Computed values

vdW-DF3-opt1 gives As<sub>3</sub>N<sub>5</sub> (C2/c, monoclinic) (at p = 20 GPa) a calculated bandgap of 1.34 eV.

HSE06 gives Hg<sub>3</sub>Se<sub>2</sub>S (Cc, monoclinic) a calculated bandgap of 0.00 eV.

optB88-vdW gives the rubidium sodium silver oxide RbNa<sub>2</sub>AgO<sub>2</sub> (Pnnm, orthorhombic) a calculated bandgap of 1.77 eV.

HSE06 predicts that the (100) surface of La2Rh2In (P4/mbm) (7.6 Å film) has a calculated bandgap of 0.00 eV.

HSE12 predicts that ordered Ba<sub>0.5</sub>Ca<sub>0.5</sub>Al<sub>2</sub>O<sub>4</sub> (Pm, monoclinic) (-2.25% biaxial strain parallel to (100), zero out-of-plane strain) has a calculated bandgap of 6.64 eV.

HSE06 gives the barium lutetium rhodium oxide Ba<sub>2</sub>LuRhO<sub>6</sub> (Fm-3m, cubic) a calculated bandgap of 0.98 eV.

HSE06 gives the rubidium sodium iridium chloride RbNaIrCl<sub>6</sub> (P312, trigonal) a calculated bandgap of 1.41 eV.

HSE06+D3(BJ) gives a nanosheet of HfVS<sub>2</sub>Se<sub>2</sub> (Cm, monoclinic) (2L) a calculated bandgap of 0.00 eV.